tetragonal Sn4S5(001) (space group I4/m) was studied in r2SCAN meta-GGA, where its workfunction equals 4.7 eV.